First-principles data

Within HSE, the Sn-Sn pair (Sn_Zn–Sn_Zn) in zincite (ZnO) is found to have a spin magnetic moment in the +2 charge state of 0 Bohr magnetons.
The H-C pair (Hᵢ–C_O) in c-In₂O₃ was studied in HSE (remark: the host may rearrange around C_O–H_i(+3)), where its spin magnetic moment in the +3 charge state equals 0 Bohr magnetons.
The Si-S pair (Si_In–S_As) in CuAu-type In₀.₅Ga₀.₅As (chemically ordered alloy) was studied in HSE, where its spin magnetic moment in the +2 charge state equals 0 Bohr magnetons.
Within HSE, the Al-Al pair (Al_Si–Al_Si) in ZrSiO₄ (#141) (remark: the host may rearrange around Al_Si–Al_Si(+1)) is found to have a spin magnetic moment in the +1 charge state of 1 Bohr magnetons.
O on C's site next to a vacancy of C in C (Fd-3m) was studied in HSE, where its spin magnetic moment in the +2 charge state equals 0 Bohr magnetons, its spin magnetic moment in the +1 charge state equals 1 Bohr magnetons and its spin magnetic moment in the 0 charge state equals 2 Bohr magnetons.
Within HSE, the O-F pair (Oᵢ–F_O) in β-Ga₂O₃ (remark: the host may rearrange around F_O–O_i(+2)) is found to have a spin magnetic moment in the +2 charge state of 1 Bohr magnetons.
Li on Zn's site next to Sn on Ga's site in InGaZnO4 (P2/m) (an ordered alloy) was studied in HSE, where its spin magnetic moment in the +2 charge state equals 2 Bohr magnetons, its spin magnetic moment in the +1 charge state equals 1 Bohr magnetons and its spin magnetic moment in the 0 charge state equals 0 Bohr magnetons.
The O-O pair (O_C–O_C) in 3C-SiC (#216) was studied in HSE, where its spin magnetic moment in the +4 charge state equals 0 Bohr magnetons and its spin magnetic moment in the +2 charge state equals 0 Bohr magnetons.
The H-Y pair (Hᵢ–Y_Sn) in alpha-SnO (#129) was studied in HSE, where its spin magnetic moment in the 0 charge state equals 0 Bohr magnetons.
Within HSE, the Si-Si pair (Si_N–Si_N) in beta-Si₃N₄ (remark: Si_N–Si_N(-4) may not be converged; some electrons of Si_N–Si_N(-4) may be the host's own) is found to have a spin magnetic moment in the -4 charge state of 0 Bohr magnetons.
Within HSE, the Ti-Si pair (Ti_Zr–Si_Zr) in m-ZrO₂ (remark: the host may rearrange around Si_Zr–Ti_Zr(+2)) is found to have a spin magnetic moment in the +2 charge state of 2 Bohr magnetons.
Within HSE, Se on P's site next to a vacancy of In in zinc-blende InP (F-43m) (remark: Se_P–v_In can rearrange into a lower defect) is found to have a spin magnetic moment in the -1 charge state of 1 Bohr magnetons and a spin magnetic moment in the -2 charge state of 0 Bohr magnetons.
A Li dopant on an Al site (Li_Al) in α-Al₂O₃ (#167) was studied in HSE (remark: the host may rearrange around Li_Al(+1)), where its spin magnetic moment in the +1 charge state equals 1 Bohr magnetons.
The H-La pair (Hᵢ–La_Hf) in ferroelectric orthorhombic HfO₂ was studied in HSE, where its spin magnetic moment in the 0 charge state equals 0 Bohr magnetons.
A F dopant on an O site (F_O) in sinoite (Si₂N₂O) was studied in HSE, where its spin magnetic moment in the +1 charge state equals 0 Bohr magnetons and its spin magnetic moment in the -1 charge state equals 0 Bohr magnetons.
Within HSE, Si on As's site next to a vacancy of Ga in zinc-blende GaAs (F-43m) (remark: Si_As–v_Ga can rearrange into a lower defect) is found to have a spin magnetic moment in the -2 charge state of 0 Bohr magnetons and a spin magnetic moment in the -3 charge state of 1 Bohr magnetons.
The Y-La pair (Y_Hf–La_Zr) in ordered Hf₀.₅Zr₀.₅O₂ (#7) (chemically ordered alloy) was studied in HSE (remark: the host may rearrange around La_Zr–Y_Hf(+1)), where its spin magnetic moment in the +1 charge state equals 1 Bohr magnetons.
Mg on B's site next to a vacancy of B in BN (F-43m) was studied in HSE (remark: Mg_B–v_B(+1) can rearrange into a lower defect; the host may rearrange around Mg_B–v_B(+1); Mg_B–v_B can rearrange into a lower defect; another spin is within 0.1 eV), where its spin magnetic moment in the +1 charge state equals 1 Bohr magnetons.